Calculated properties

Calculations on Sc2Pd5Pt [Pbam, #55] with r2SCAN yield a mean imaginary part of the interband dielectric function from 800 to 2500 nm of 12.
Calculations on free carriers (electrons) in bertrandite (Be4Si2O7(OH)2) with HSE06+SOC yield a 300 K Seebeck coefficient when doped to 1e+18 carriers per cubic centimeter of -409 μV K⁻¹, a 300 K Seebeck coefficient when doped to 1e+19 carriers per cubic centimeter of -218 μV K⁻¹ and a 300 K Seebeck coefficient when doped to 1e+20 carriers per cubic centimeter of -71 μV K⁻¹.
Calculations on Mo2Mn3Ni [P6_3/mmc, #194] with r2SCAN yield a Mo-4d N(E_F) per eV per Mo atom of 0.85, a Mn-3d N(E_F) per eV per Mn atom of 0.51 and a Ni-3d N(E_F) per eV per Ni atom of 0.56.
With HSE06, we obtain for Tl2ZnMnF6 [Fm-3m, #225] a theoretical E_g (direct) of 4.41 eV and a theoretical E_gap with SO coupling of 4.14 eV.
With r2SCAN, we obtain for Nb2Mo2N3 [I4/mmm, #139] a formation energy per atom of -0.76 eV/atom.
With PBEsol, we obtain for gold replacing platinum (site 1 of 4) in Pt7In3 [P-1, #2] (substitution level 1/21) an energy of substitution of 0.33 eV.
Calculations on Gd2NiRu3 [R-3m, #166] with r2SCAN yield a theoretical density of 10.89 g cm⁻³, an energy relative to competing phases of -5 meV per atom, a cohesive energy per atom of 5.56 eV/atom and a Fermi-level density of states of 0.74 per eV per atom.
With r2SCAN, we obtain for the 121Sb Mössbauer parameters of SrIr2SnSb [P4/nmm, #129] a Sb Mössbauer isomer shift with respect to InSb of 2.32 mm/s, a signed quadrupole coupling constant (QCC) of Sb of 3.55 mm/s, an electric field gradient (EFG) V_zz at antimony nuclei of -8.11 ×10²¹ V/m² and an EFG asymmetry parameter η at the Sb site of 0.00.
Calculations on the NiSb/ZnTe (001) interface with r2SCAN yield a specific interfacial energy of 0.93 J/m^2.
Calculations on a trigonal Ni2In3 (0001)/orthorhombic MoO3 (100) stack with r2SCAN+rVV10 with HSE06 band edges (remark: this method failed a lab check: a barrier's change between two metals on one substrate) yield an electron injection barrier of 0.24 eV and a hole injection barrier of 2.97 eV.
With r2SCAN+rVV10, we obtain for lead replacing tin (site 1 of 3) in Sn3GeSi6 [Cm, #8] (substitution level 1/9) (remark: doubtful: it includes the strain energy of another functional's geometry) an energy of substitution of 0.59 eV.
With HSE06+SOC, we obtain for p-type transport in K3ZnH5 [I4/mcm, #140] a 600 K Seebeck coefficient when doped to 1e+18 carriers per cubic centimeter of 722 μV K⁻¹, a 600 K Seebeck coefficient when doped to 1e+19 carriers per cubic centimeter of 524 μV K⁻¹, a 600 K Seebeck coefficient when doped to 1e+20 carriers per cubic centimeter of 329 μV K⁻¹ and a 600 K Seebeck coefficient when doped to 1e+21 carriers per cubic centimeter of 147 μV K⁻¹.
With PBEsol, we obtain for Sc6Ru4FeCo [Pmma, #51] (2/2 SL) an atomic volume of 15.6 Å³ per atom.
With r2SCAN, we obtain for Ca2Rh4InGe3 [P-4m2, #115] an atomic volume of 18.5 Å³ per atom.
With r2SCAN, we obtain for HfMnCu4 [F-43m, #216] a net spin moment of 0.67 Bohr magnetons per atom.
Calculations on Ca2Ir3As4 [Fmmm, #69] with r2SCAN yield a real dielectric function ε_1(633 nm) of 15 and an imaginary part of the relative permittivity at 633 nm of 16.
With r2SCAN, we obtain for SmMnSi2 [Cmcm, #63] a lowest energy change on exchanging the positions of two dissimilar atoms of 1.60 eV.
With r2SCAN with HSE06 band edges, we obtain for Si on V's site in BaAg2MgV2O8 [P-3] (remark: further charges may be stable) a (0/-1) charge transition level above the VBM of 1.08 eV and a (0/-1) charge transition level below the CBM of 3.35 eV.
With PBEsol, we obtain for KRbCrH5 [Pmmm, #47] (remark: not the ground state) a polycrystalline longitudinal sound velocity of 4.231 km s⁻¹, a polycrystalline transverse sound velocity of 2.535 km s⁻¹ and a Θ_D (elastic) of 328.0 K.
With r2SCAN+rVV10, we obtain for Pb2I3Br [P6_3mc, #186] a conduction-band density-of-states effective mass of 0.64 m_0, an effective density of states for electrons at room temperature of 1.3e+19 cm^-3, a splitting between the lowest and second-lowest conduction bands of 0.00 eV, a m_h* of 2.9 m_0, a hole density-of-states effective mass of 2.5 m_0 and an effective density of states at the valence band edge at room temperature of 9.7e+19 cm^-3.
With PBEsol, we obtain for Pt3ZnO6 [Cmmm, #65] a lowest zone-center optical phonon frequency (negative if imaginary) of 103.5 cm^-1, an average κ_L at room temperature of 24.88 W/mK and a mean phonon thermal conductivity κ_ph at room temperature, excluding phonon-isotope scattering of 25.35 W/mK.
With r2SCAN, we obtain for La3Au2Al4 [C2/m] a plasma frequency ω_p of 2.99 eV, a v_F,rms of 3.38 ×10⁵ m/s, a ρλ of 20.3 ×10⁻¹⁶ Ω m², a ħω_p,min of 2.02 eV, a maximum plasma frequency of 3.87 eV and a ρλ product along the best axis of 12.7 ×10⁻¹⁶ Ω m².
With r2SCAN+U, we obtain for Co2O(PO4) [C2/c, #15] (temperature: 300 K) a heat-carrier mean free path (median) of 19 nm, a thermal-conductivity-weighted median phonon group velocity of 3.5 km s⁻¹ and a κ-weighted median phonon relaxation time of 5.7 ps.
Calculations on Sc2TeSe2 [Immm, #71] (elements: metals) with r2SCAN+rVV10 (remark: another defect is cheaper) yield a lowest energy change on exchanging the positions of two dissimilar atoms of 2.13 eV.
Calculations on p-type transport in Ca3Al2Si2 [Immm, #71] with r2SCAN+SOC (remark: The undoped crystal's own electrons and holes change the coefficient by 10 μV/K or more up to 10²¹ per cm³ at 300 K, up to 10²¹ at 600 K and up to 10²¹ at 900 K, and the second set's often at heavier doping and lower temperature too. Those values, of which some even have their sign reversed, hang on the overlap, and on giving electrons and holes the same relaxation time. r2SCAN can close a real gap. HSE06 gives these bands no gap) yield a 300 K Seebeck coefficient when doped to 1e+18 carriers per cubic centimeter of 0 μV K⁻¹, a 300 K Seebeck coefficient when doped to 1e+19 carriers per cubic centimeter of 0 μV K⁻¹, a 300 K Seebeck coefficient when doped to 1e+20 carriers per cubic centimeter of -1 μV K⁻¹ and a 300 K Seebeck coefficient when doped to 1e+21 carriers per cubic centimeter of -3 μV K⁻¹.
Calculations on LiPa2PuS4 [P2/m] with r2SCAN yield a net spin moment of 0.39 Bohr magnetons per atom.
Calculations on the MnSi/GaN (0001) interface with r2SCAN with HSE06 band edges (remark: this method failed its lab check) yield an electron injection barrier of 0.75 eV and a hole injection barrier of 2.40 eV.
With r2SCAN, we obtain for VNi6Ge [P4/mmm, #123] a Curie transition temperature of 9.0 K, a mean-field transition temperature T_MF of 11 K, a paramagnetic Curie temperature θ_p of 11 K and a magnon bandwidth of 42 meV.
With r2SCAN+rVV10, we obtain for rhombohedral NaNO3 (0001)/cubic Si (111) a shortest interatomic distance across the interface of 1.57 Å.
With HSE06, we obtain for hafnium oxide [Pca2_1, #29] (uniaxial [001] strain of -3%) a theoretical E_g (direct) of 6.307 eV. When unstrained HfO2 (phase not stated) is measured, the smallest direct gap is 5.9 eV.
With r2SCAN+U, we obtain for MgMnO(AsO4) [P2_12_12_1, #19] an elastic stiffness C44 of 29.2 GPa, an elastic stiffness C55 of 44.3 GPa and an elastic stiffness C66 of 14.3 GPa.
Calculations on CaFe2O4-type strontium indate (001) with r2SCAN yield a surface formation energy of 1.22 J/m^2.